Crystal; Symmetry; Method; Remark; Result
Zn5Ge4Ta2O18; R-3; r2SCANh; -; cell volume V (hexagonal axes, 87 atoms) 897.8 Å³
Cs2InBi2; C2/m; r2SCAN+rVV10; -; "cell volume V 849.2 Å³; number of atoms in the cell 20"
ZrNb3Re4; Im-3m; r²SCAN; -; "cell volume V 265.6 Å³; number of atoms in the cell 16"
OsSi2; P4/mmm; r2SCAN+rVV10; -; cell volume V (3 atoms) 43.59 Å³
CuSnO2; P4/nmm; DFT-LDA; -; cell volume V (Z = 2) 109.1 Å³
fluorite-type PtGa2; Fm-3m; GGA-PBE; -; "cell volume V (Z = 4) 217.0 Å³; volume per atom 18.09 Å³"
Al4SiO8; C2/m; rigid-ion Morse (force field); -; "cell volume V 240.1 Å³; number of formula units Z 2"
FeAl10Mo9O30; P1; r2SCAN+U; -; "cell volume V 592.0 Å³; number of formula units Z 1; volume per atom 11.84 Å³"
YLaO3; P3m1; r²SCAN; -; "cell volume V 74.94 Å³; number of formula units Z 1"
LaCoSn2; Cmcm; r²SCAN; -; cell volume V (Z = 4) 382.6 Å³
BaZn2Si2O7; Cmcm; PET-OMAD-S (machine-learned potential); -; cell volume V (Z = 4) 674.2 Å³
BaBiSbSe2; Cm; r²SCAN; -; cell volume V (Z = 2) 367.0 Å³
Nb3W3Mo2; Cmm2; MACE-MPA-0 (machine-learned potential); -; "cell volume V 266.8 Å³; number of formula units Z 2"
FeCoIr2; I4/mmm; r²SCAN; -; "cell volume V 103.6 Å³; number of atoms in the cell 8"
KCaCoH6; F-43m; LAK; -; cell volume V (36 atoms) 396.2 Å³
WSn4C5; P3m1; r²SCAN; -; "cell volume V 154.3 Å³; number of formula units Z 1"
Rh3Sn; I4/mmm; rSCAN; -; "cell volume V (8 atoms) 120.8 Å³; volume per atom 15.10 Å³"
FeScSb2O6; R3; r2SCAN+U+rVV10; -; "cell volume V (hexagonal axes) 465.0 Å³; number of formula units Z 3; volume per atom 15.50 Å³"
Al2BP3; I-4m2; PET-OMAD-S (machine-learned potential); -; "cell volume V 206.6 Å³; number of formula units Z 2"
InBN2; P3m1; DFT-LDA; -; "cell volume V 77.22 Å³; number of formula units Z 2"
ZrTiAg; P4/nmm; GGA-PBEsol; -; cell volume V (6 atoms) 110.4 Å³
KV4O10; Cmcm; RPBE; it relaxed far from the starting structure; cell volume V (60 atoms) 1003 Å³
Hf5SnC6; P-62m; GGA-PBEsol; -; "cell volume V 176.5 Å³; number of formula units Z 1"
chalcopyrite AgAlTe2; -; PET-OMAD-S (machine-learned potential); -; "cell volume V (Z = 4) 480.2 Å³; volume per atom 30.01 Å³"
ZrW2HfC4; C2/m; MACE-MPA-0 (machine-learned potential); -; "cell volume V 182.0 Å³; number of formula units Z 2; volume per atom 11.37 Å³"
ScBiRu2O6; P4/mmm; GGA-PBEsol; -; "cell volume V 117.1 Å³; number of formula units Z 1"
Ti4In2CN; P-3m1; GGA-PBEsol; -; "cell volume V 115.0 Å³; number of formula units Z 1"
RbCl; R3m; PET-MAD-S 1.6 (machine-learned potential); -; cell volume V (hexagonal axes, 12 atoms) 432.3 Å³
SrSnSe2; Pmc21; r²SCAN; -; cell volume V (Z = 2) 241.5 Å³
LiLa4NiO8; Cmmm; HSE; -; "cell volume V 359.5 Å³; number of formula units Z 2"
W3Si4; I4/mmm; r²SCAN; -; "cell volume V 192.4 Å³; number of atoms in the cell 14; volume per atom 13.74 Å³"
TiRh2Al3; Pm; PET-MAD-S 1.6 (machine-learned potential); -; "cell volume V 87.88 Å³; number of formula units Z 1; volume per atom 14.65 Å³"